Computed values

crystal	symmetry	case	theory	remark	result
InMg2CuS4	I-42m, tetragonal	-	r2SCAN+rVV10	-	κL along a at room temperature (BTE, r2SCAN) 9.37 W/mK; BTE-calculated b-direction phonon thermal conductivity κph at room temperature in r2SCAN 9.37 W/mK; lattice contribution to the c-axis thermal conductivity at room temperature from Boltzmann transport theory at the r2SCAN level 7.09 W/mK; phonon mean-free-path at a normalised accumulated thermal conductivity of 0.5 at room temperature (Peierls–Boltzmann equation, r²SCAN) 111.9 nm; κL (avg., isotopically pure, 300 K, r2SCAN-BTE) 8.68 W/mK; 4-phonon to total scattering rate ratio for heat-carrying modes (phonon BTE, r2SCAN, 300 K) 16.6 %
RbGa2Al5O2N6	I-4m2	-	r2SCAN+rVV10	-	calculated density 4.30 g/cm3; signed distance to the hull of all other phases (positive above) 72 meV atom⁻¹; crystal binding energy relative to isolated atoms 5.41 eV atom⁻¹
Sr2NiPt3Al4	P-4m2	(001) surface, ending in half a plane of Sr over Al and, on the other side, ending in half a plane of Sr over Pt	r2SCAN	-	mean surface excess energy per unit area 1.17 J m-2; mean direction-averaged surface stress (tensile positive) 1.3 N/m
SnSr3S4	Pmmm, orthorhombic	-	r2SCAN+rVV10	-	E above hull 40 meV atom⁻¹; crystal binding energy relative to isolated atoms 4.66 eV atom⁻¹; calculated density 3.98 g/cm3; ΔEf with SOC -1.957 eV atom⁻¹
Pt2RhMgB	P4/mmm, tetragonal	-	r2SCAN	-	imaginary part of the interband dielectric function at 3 eV 10; imaginary part of the interband dielectric function at 5 eV 5.7
La2PtCuSi4	Amm2	-	r2SCAN	-	stiffness matrix element C11 186 GPa; stiffness matrix element C12 66.3 GPa; stiffness matrix element C13 80.1 GPa; stiffness matrix element C22 166 GPa; stiffness matrix element C23 78.3 GPa; stiffness matrix element C33 196 GPa
Ruddlesden-Popper barium orthostannate	I4/mmm, tetragonal	holes	r2SCAN + spin-orbit coupling	-	maximum S²σ/τ at room temperature 27 ×10¹⁰ W/(m K² s); maximum S²σ/τ at 600 K 37 ×10¹⁰ W/(m K² s); maximum S²σ/τ at 900 K 42 ×10¹⁰ W/(m K² s)
spinel zinc indate	Fd-3m, cubic	-	Boltzmann equation in r2SCAN	-	off-diagonal share of the lattice thermal conductivity at room temperature from r2SCAN Boltzmann transport 2.00 %; max-to-min anisotropy ratio of the phonon thermal conductivity at room temperature from r²SCAN BTE calculations 1.00; r2SCAN BTE phonon thermal conductivity κph in the direction of poorest heat conduction at room temperature 18.20 W/mK; mean relative phonon linewidth at room temperature (BTE, r2SCAN) 1.50 %; average lattice thermal conductivity at room temperature from the Boltzmann transport equation with r2SCAN 18.20 W/mK
MgBeTe2	P-4m2	holes	HSE06 + spin-orbit coupling	-	thermoelectric power (TEP) at 900 K with doping of 1e+18 per cubic centimetre 637 uV/K; thermoelectric power (TEP) at 900 K with doping of 1e+19 per cubic centimetre 440 uV/K; thermoelectric power (TEP) at 900 K with doping of 1e+20 per cubic centimetre 258 uV/K; thermoelectric power (TEP) at 900 K with doping of 1e+21 per cubic centimetre 116 uV/K
C17H13ClFNO3	P-1	-	r2SCAN+rVV10	-	Cl quadrupolar coupling magnitude 71.5 MHz; highest ν_NQR(Cl) 35.9 MHz; electric field gradient (EFG) Vzz at fluorine nuclei 28.1 ×10²¹ V/m²; quadrupole asymmetry parameter for fluorine 0.15
PtGaCrO6	P42nm	at 300 K	r2SCAN	metallic, and in good metals electrons carry most of the heat; the lattice part leaves out scattering by electrons, so may be too high	phonon thermal conductivity (κph) 21 W/mK; kL (no isotope scattering) 21 W/mK; κ_lat (grain size 100 nm) 11 W/mK; lattice thermal diffusivity 7.2 mm²/s; isochoric volumetric heat capacity 2.97 MJ/(m³ K); heat-capacity-weighted anharmonic linewidth (% of frequency) 1.0
ordered Hg0.2Zn0.8S0.6Se0.4	I-4m2, tetragonal	-	PET-MAD-S 1.6 (machine-learned potential)	without LO-TO splitting	highest phonon wavenumber at q = 0 (without LO–TO splitting) 309 1/cm
IrFe	R-3m, rhombohedral	-	r2SCAN + spin-orbit coupling	-	orbital moment μL of Fe for spins parallel to the c axis 0.088 μ_B
Sn3Ga3In	R-3, rhombohedral	-	r2SCAN	-	In 5s orbital occupancy per atom 1.2; In 5s-band center vs. EF (occupied states) -4.91 eV; In 5p orbital occupancy per atom 1.7; In 5p-band center vs. EF (occupied states) -3.81 eV; Ga 4s orbital occupancy per atom 1.2; Ga 4s-band center vs. EF (occupied states) -5.84 eV
ordered CaLaAgSe1.5S1.5	Pmn21, orthorhombic	-	r2SCAN	-	ΔHf -1.82 eV atom⁻¹
InPd3Hf8	P4/mmm, tetragonal	-	r2SCAN	-	average partial charge on hafnium by Bader partitioning 0.76 e; average partial charge on palladium by Bader partitioning -1.52 e; average partial charge on indium by Bader partitioning -0.97 e